{"formula": "Li4RhH4", "sg": "I4/m", "xc": "r²SCAN", "K0 [GPa]": 42}
{"formula": "Gd2S3-type yttrium oxide", "xc": "r²SCAN", "highest infrared-active longitudinal optical mode frequency [cm⁻¹]": 637}
{"formula": "barium perrhenate", "sg": "P3̄m1, no. 164", "xc": "r²SCAN+rVV10", "hole effective mass along the c axis [m_0]": 2.2}
{"formula": "beta-K2SO4-type barium orthosilicate(001)", "xc": "band alignment in G0W0 (on r²SCAN's bands)", "surface ionisation potential of the most stable crystal face from one-shot GW [eV]": 5.84, "surface EA (G0W0) [eV]": -1.68}